Formula & Space group & System & Method & Result \\
\hline
triclinic SrZnNiP$_{2}$O$_{8}$ & P-1, no. 2 & absolute temperature 600 K & r2SCAN+U & frequency at which the normalised accumulated lattice thermal conductivity for 100 nm crystallites reaches 50% 60 cm-1; frequency at which the normalised accumulated lattice thermal conductivity for 100 nm crystallites reaches 90% 186 cm-1 \\
NdHO & P4/nmm & at 300 K & r2SCAN & frequency at which the normalised accumulated lattice thermal conductivity for 100 nm crystallites reaches 50% 78 cm-1; frequency at which the normalised accumulated lattice thermal conductivity for 100 nm crystallites reaches 90% 153 cm-1 \\
orthorhombic HfScAgS$_{4}$ & Imma, no. 74 & absolute temperature 600 K & r2SCAN & frequency at which the normalised accumulated lattice thermal conductivity for 100 nm crystallites reaches 50% 41 cm-1; frequency at which the normalised accumulated lattice thermal conductivity for 100 nm crystallites reaches 90% 193 cm-1 \\
triclinic Ga$_{2}$MgTeSe$_{3}$ & P1, no. 1 & absolute temperature 300 K & r2SCAN+rVV10 & frequency at which the normalised accumulated lattice thermal conductivity for 100 nm crystallites reaches 50% 45 cm-1; frequency at which the normalised accumulated lattice thermal conductivity for 100 nm crystallites reaches 90% 93 cm-1 \\
rhombohedral Eu$_{3}$As$_{2}$S$_{8}$ & R-3c, no. 167 & absolute temperature 300 K & r2SCAN+rVV10 & frequency at which the normalised accumulated lattice thermal conductivity for 100 nm crystallites reaches 50% 36 cm-1; frequency at which the normalised accumulated lattice thermal conductivity for 100 nm crystallites reaches 90% 165 cm-1 \\
monoclinic Mg$_{2}$Ca$_{7}$N$_{6}$ & C2/m, no. 12 & absolute temperature 300 K & r2SCAN & frequency at which the normalised accumulated lattice thermal conductivity for 100 nm crystallites reaches 50% 120 cm-1; frequency at which the normalised accumulated lattice thermal conductivity for 100 nm crystallites reaches 90% 318 cm-1 \\
monoclinic CrSbSe$_{3}$ (chromium antimony triselenide) & P2$_{1}$/m, no. 11 & absolute temperature 300 K & r2SCAN+rVV10 & frequency at which the normalised accumulated lattice thermal conductivity for 100 nm crystallites reaches 50% 48 cm-1; frequency at which the normalised accumulated lattice thermal conductivity for 100 nm crystallites reaches 90% 111 cm-1 \\
tetragonal Mg$_{2}$SrBaF$_{8}$ & I-4, no. 82 & absolute temperature 300 K & r2SCAN & frequency at which the normalised accumulated lattice thermal conductivity for 100 nm crystallites reaches 50% 49 cm-1; frequency at which the normalised accumulated lattice thermal conductivity for 100 nm crystallites reaches 90% 188 cm-1 \\
monoclinic WSb$_{2}$O$_{6}$ & P2$_{1}$, no. 4 & absolute temperature 600 K & r2SCAN & frequency at which the normalised accumulated lattice thermal conductivity for 100 nm crystallites reaches 50% 58 cm-1; frequency at which the normalised accumulated lattice thermal conductivity for 100 nm crystallites reaches 90% 454 cm-1 \\
delta-manganese orthogermanate & - & absolute temperature 300 K & r2SCAN+U & frequency at which the normalised accumulated lattice thermal conductivity for 100 nm crystallites reaches 50% 120 cm-1; frequency at which the normalised accumulated lattice thermal conductivity for 100 nm crystallites reaches 90% 302 cm-1 \\
orthorhombic AlFeZnO$_{4}$ & Imma, no. 74 & absolute temperature 600 K & r2SCAN+U & frequency at which the normalised accumulated lattice thermal conductivity for 100 nm crystallites reaches 50% 102 cm-1; frequency at which the normalised accumulated lattice thermal conductivity for 100 nm crystallites reaches 90% 286 cm-1 \\
monoclinic Mg$_{2}$BiNa$_{3}$O$_{6}$ & C2/m, no. 12 & absolute temperature 600 K & r2SCAN & frequency at which the normalised accumulated lattice thermal conductivity for 100 nm crystallites reaches 50% 90 cm-1; frequency at which the normalised accumulated lattice thermal conductivity for 100 nm crystallites reaches 90% 285 cm-1 \\
NiGa2Se4 & P-3m1 & at 300 K & r2SCAN+rVV10 & frequency at which the normalised accumulated lattice thermal conductivity for 100 nm crystallites reaches 50% 70 cm-1; frequency at which the normalised accumulated lattice thermal conductivity for 100 nm crystallites reaches 90% 117 cm-1 \\
YSc2N3 & Immm & at 300 K & r2SCAN & frequency at which the normalised accumulated lattice thermal conductivity for 100 nm crystallites reaches 50% 159 cm-1; frequency at which the normalised accumulated lattice thermal conductivity for 100 nm crystallites reaches 90% 349 cm-1 \\
double perovskite NbLuSr$_{2}$O$_{6}$ & - & absolute temperature 600 K & r2SCAN & frequency at which the normalised accumulated lattice thermal conductivity for 100 nm crystallites reaches 50% 64 cm-1; frequency at which the normalised accumulated lattice thermal conductivity for 100 nm crystallites reaches 90% 261 cm-1 \\
indium antimonide-IV & Cmcm, no. 63 & absolute temperature 300 K & r2SCAN+rVV10 & frequency at which the normalised accumulated lattice thermal conductivity for 100 nm crystallites reaches 50% 51 cm-1; frequency at which the normalised accumulated lattice thermal conductivity for 100 nm crystallites reaches 90% 95 cm-1 \\
tetragonal Bi$_{2}$GdO$_{4}$Cl & P4/mmm, no. 123 & absolute temperature 600 K & r2SCAN & frequency at which the normalised accumulated lattice thermal conductivity for 100 nm crystallites reaches 50% 69 cm-1; frequency at which the normalised accumulated lattice thermal conductivity for 100 nm crystallites reaches 90% 336 cm-1 \\
rhombohedral AlSbO$_{3}$ & R-3, no. 148 & absolute temperature 300 K & r2SCAN+rVV10 & frequency at which the normalised accumulated lattice thermal conductivity for 100 nm crystallites reaches 50% 84 cm-1; frequency at which the normalised accumulated lattice thermal conductivity for 100 nm crystallites reaches 90% 326 cm-1 \\
orthorhombic MgSiP$_{2}$ (magnesium silicon phosphide) & Pna2$_{1}$, no. 33 & absolute temperature 300 K & r2SCAN & frequency at which the normalised accumulated lattice thermal conductivity for 100 nm crystallites reaches 50% 101 cm-1; frequency at which the normalised accumulated lattice thermal conductivity for 100 nm crystallites reaches 90% 236 cm-1 \\
orthorhombic InSbS$_{4}$ & Imma, no. 74 & absolute temperature 300 K & r2SCAN & frequency at which the normalised accumulated lattice thermal conductivity for 100 nm crystallites reaches 50% 50 cm-1; frequency at which the normalised accumulated lattice thermal conductivity for 100 nm crystallites reaches 90% 155 cm-1 \\
monoclinic VAl$_{2}$Cl$_{8}$ & C2/c, no. 15 & absolute temperature 300 K & r2SCAN+U+rVV10 & frequency at which the normalised accumulated lattice thermal conductivity for 100 nm crystallites reaches 50% 38 cm-1; frequency at which the normalised accumulated lattice thermal conductivity for 100 nm crystallites reaches 90% 188 cm-1 \\
rhombohedral InCrB$_{2}$O$_{6}$ & R-3, no. 148 & absolute temperature 300 K & r2SCAN+U & frequency at which the normalised accumulated lattice thermal conductivity for 100 nm crystallites reaches 50% 118 cm-1; frequency at which the normalised accumulated lattice thermal conductivity for 100 nm crystallites reaches 90% 285 cm-1 \\
orthorhombic SnSr$_{2}$N$_{2}$ & Cmce, no. 64 & absolute temperature 300 K & r2SCAN & frequency at which the normalised accumulated lattice thermal conductivity for 100 nm crystallites reaches 50% 62 cm-1; frequency at which the normalised accumulated lattice thermal conductivity for 100 nm crystallites reaches 90% 149 cm-1 \\
alpha-GaPO4 & P3121 & at 600 K & r2SCAN & frequency at which the normalised accumulated lattice thermal conductivity for 100 nm crystallites reaches 90% 153 cm-1 \\